DFT results

* ScAuAl (Pnma), no spin: r2SCAN formation enthalpy -0.82 eV per atom
* HfTiCN (P3m1): r2SCAN formation enthalpy -1.29 eV per atom